Calculated properties

## Ag2MgSnTe4 (I-4)
r2SCAN+rVV10 results
energy above the convex hull: 35 meV per atom
atomisation energy per atom: 3.05 eV per atom
theoretical density: 5.46 g/cm3
spin-orbit-corrected formation energy per atom: -0.341 eV per atom

## AgLi5Se3 (C2/c)
r²SCAN results
energy above the convex hull: 9 meV per atom
atomisation energy per atom: 3.24 eV per atom
theoretical density: 3.76 g/cm3

## Mg2In3TiS8 (R-3m)
r²SCAN results
energy above the convex hull: 33 meV per atom
atomisation energy per atom: 3.95 eV per atom
theoretical density: 3.77 g/cm3

## CeCsS4Si (Pnma)
r2SCAN+rVV10 results
energy above the convex hull: 0.0 meV per atom
atomisation energy per atom: 4.87 eV per atom
theoretical density: 3.72 g/cm3
measured: CeCsS4Si (orthorhombic): density 3.656 g/cm³ (single crystal, X-ray density)